Simulation summary

HSE06 hybrid DFT predicts that LaEuAl2O6 (Imm2) has a calculated band-gap energy of 2.26 eV. HSE06 with r²SCAN's spin-orbit shift gives a vertical ZrS3/In2Se3-tet heterostructure of monolayers a calculated energy gap of In2Se3-tet of 1.50 eV and a calculated energy gap of ZrS3 of 2.01 eV. r2SCAN meta-GGA gives La2CdIn5 (I4/mmm) a ratio of absorption cross-section to particle volume for a small sphere suspended in water at wavelengths of 400 to 700 nm of 20 μm²/μm³ and a ratio of absorption cross-section to particle volume for a small sphere suspended in water at wavelengths of 700 to 1350 nm of 2.8 μm²/μm³. r²SCAN+D3(BJ)-ATM gives C5H3BrN2Se2 (P1) (at 4 GPa) a hole eff. mass (directional harmonic avg.) of 1.308 mₑ. r²SCAN+rVV10 predicts that TlAc3O3 (C2/m) has an average volume of thallium atoms by Bader partitioning of 46.0 Å3, an average volume of actinium atoms by Bader partitioning of 25.9 Å3 and an average volume of oxygen atoms by Bader partitioning of 16.8 Å3. r²SCAN+rVV10 gives La6In2NF (Fm-3m) a bulk modulus K of 64 GPa. r²SCAN+U gives alpha-manganese(II) molybdate (C2/m) a calculated band-gap energy of 2.66 eV. r²SCAN+rVV10 shifted to the HSE06 gap gives C16H14N4O5 (P-1) a n_∞ of 1.83, an optical dielectric constant of 3.33, an index of refraction at 589 nm of 1.90, a birefringence in the long-wavelength limit of 0.272, an optical birefringence at 589 nm of 0.301 and a ν_d of 13. r2SCAN meta-GGA gives Ba2Sr(BO3)2 (R-3m) a modulus of the strontium nuclear quadrupole coupling e²Qq/h of 65.2 MHz, a highest-frequency Sr NQR line of 10.9 MHz, a main component V_zz of the EFG tensor at B of 2.71 ×10²¹ V/m², an asymmetry parameter of the electric field gradient at B of 0.00, a modulus of the boron nuclear quadrupole coupling e²Qq/h of 2.66 MHz and a highest-frequency B NQR line of 1.33 MHz. r²SCAN+rVV10 predicts that P212121 GeF2(011) on Pm-3m RbHgF3(100) has an interface separation energy of 1.13 J/m^2, a closest atomic contact across the interface of 1.75 Å and an interface dipole of 0.57 eV. HSE06 hybrid DFT gives Ba3Sc2O5I2 (I4/mmm) a calculated smallest direct gap of 4.90 eV, a calculated band gap including spin-orbit coupling of 4.52 eV and a calculated spin-orbit-corrected direct band-gap energy of 4.54 eV. r2SCAN meta-GGA predicts that the (010) surface of AgSbS2 (Pnma) (9.6 Å film) has a surface electron affinity (EA) of 4.05 eV. r²SCAN+U gives chromous fluoride (P21/c) (at 300 K) an ω at 50% κ_ph accumulation of 83 cm-1 and an ω at 90% κ_ph accumulation of 322 cm-1. r²SCAN with spin–orbit coupling gives ordered NbSI0.5Br0.5 (Imm2) a spin splitting of the valence band of 0.00 meV, a SOC-induced conduction-band spin splitting of 10 meV and a conduction-band spin-splitting constant α of 0.07 eV Å. r2SCAN meta-GGA gives Hf3NiRh2Ga2Al (Amm2) a Ga 4s orbital occupancy per atom of 1.1, a band center ε_4s − E_F of occupied Ga states of -6.93 eV, a Ga 4p orbital occupancy per atom of 2.4, a band center ε_4p − E_F of occupied Ga states of -3.07 eV, an Al 3p orbital occupancy per atom of 2.3 and a band center ε_3p − E_F of occupied Al states of -3.07 eV. r2SCAN meta-GGA gives the Pd2CdIn2 (0001) surface (P-3m1) an adsorption energy of the undissociated H2S molecule with the r²SCAN meta-GGA of -0.20 eV.